First-principles data

formula & space group & system & method & result \\
\hline
Ti₃Bi(100) surface & Pm-3n & top layer half a plane of Ti, then Ti₂Bi & r2SCAN & WF 3.48 eV \\
Na₃B₅O₈S & P2₁/c & - & r2SCAN & me* (17° from [101]) 0.47 mₑ; effective electron mass in the b direction 0.59 mₑ; me* (19° from [10−1]) 0.67 mₑ \\
Ca2Cu2ZnO2S2 & I4/mmm & - & LDA+U & volume per atom 13.2 Å^3/atom \\
K₂AuCuTe₂ & C2/m & - & PBE0-1/3 & calculated energy band gap 3.25 eV \\
Ni2Cu3Pt3Al2 & Pm & - & PBEsol & volume per atom 13.0 Å^3/atom \\
MgHf₃C₄ & Pm-3m & - & HISS & K0 215 GPa \\
orthorhombic Sr₃Sn₂O₇(100) with a sulvanite-type Cu₃TaTe₄(100) overlayer & - & - & r2SCAN+rVV10 with HSE06 band edges & valence band lineup (Cu₃TaTe₄ measured from Sr₃Sn₂O₇) 1.46 eV; conduction band lineup (Cu₃TaTe₄ measured from Sr₃Sn₂O₇) -1.03 eV \\
V2ZnGa & P4/mmm & - & r2SCAN & L* 78; CIE a* 2; CIELAB yellow-blue coordinate b* -4; C* (CIELAB color) 4 \\
Mg₂RhAu & P4/mmm & - & r2SCAN & absorptive part of the interband relative permittivity at 0.5 eV 39; absorptive part of the interband relative permittivity at 0.75 eV 55; absorptive part of the interband relative permittivity at 1 eV 55; absorptive part of the interband relative permittivity at 1.25 eV 34; absorptive part of the interband relative permittivity at 1.5 eV 31; absorptive part of the interband relative permittivity at 2 eV 14 \\
Ba₃Nb₂O₅S₂ & I4/mmm & - & r2SCAN & D(EF) 0.21 per eV per atom \\
Hf₄AuSnN₂(11-20) surface & P-6m2 & 8.1 Å film & HSE06 & mean density of states in a window of roughly ±0.2 eV centred on EF 0.364 states/eV per atom \\
Hf₆Fe₂N & P2₁/c & - & r2SCAN & Hf 5d PDOS at EF (states/eV/Hf atom) 0.60; Fe 3d PDOS at EF (states/eV/Fe atom) 0.64; N 2p PDOS at EF (states/eV/N atom) 0.055 \\